First-principles data

Ca2MgPt4Ge3 [P-4m2, #115] by DFT-r2SCAN (remark: elastically unstable) -> mass density 9.70 g/cm^3
Sr2ZnGe2Si [P6_3/mmc, #194] by DFT-r2SCAN (remark: metallic, and in good metals electrons carry most of the heat) -> Pugh ratio (K/G) 1.40, speed of longitudinal sound waves 4.72 km/s, transverse speed of sound 2.86 km/s, mean sound velocity vm 3.16 km/s, Debye temperature TD 324 K, minimal lattice thermal conductivity (k_min) 0.69 W/mK
NH4AgWS4 [I-4, #82] by DFT-r2SCAN -> ordinary refractive index 2.153, index of refraction for c-polarized light 2.414
Hf2ON2 [I4/mmm, #139], (1 0 1) slab, N termination above Hf by DFT-r2SCAN -> surface energy σ 1.17 J/m2
CsSrSb [P63/mmc] by SCAN+rVV10 -> harmonic mean of the directional hole effective masses 0.177 m0
MnGaCr4S8 [F-43m, #216] by DFT-r2SCAN -> saturation magnetic polarisation Js 0.35 T, spin polarization of the density of states at the Fermi level 78 %
NaSbP2S6 [P2_1, #4] by DFT-r2SCAN -> energy above the hull (EAH) 5 meV per atom, E_coh 3.33 eV per atom, mass density 2.79 g/cm^3, formation enthalpy with spin-orbit coupling -0.520 eV per atom
GaSb(100) covered by InGaSb2(001) [zincblende (100)], coincidence cell 2 by r2SCAN+rVV10 -> shortest interatomic distance across the interface 2.64 Å, dipole-induced energy shift at the interface 0.01 eV
ZnGaAlO4 [Imma, #74], interstitial H atom by DFT-HSE06 -> (+1/-1) charge transition level above the VBM 4.38 eV, (+1/-1) charge transition level below the CBM 0.72 eV
ordered Ga0.25Al0.75N [P-43m, #215], Mg replacing Ga by DD-RSH-CAM (remark: further charges may be stable) -> (0/-1) charge transition level above the VBM 1.37 eV, (0/-1) charge transition level below the CBM 4.12 eV
Sr2ZnO2Cl2 [I4/mmm, #139] by DFT-r2SCAN -> mass density 4.52 g/cm^3, E_compound − E_competing phases 11 meV per atom, E_coh 4.47 eV per atom
NaIn2AcBr6 [R3, #146] by r2SCAN+rVV10 -> energy above the hull (EAH) 94 meV per atom, E_coh 3.44 eV per atom, mass density 4.36 g/cm^3, formation enthalpy with spin-orbit coupling -1.513 eV per atom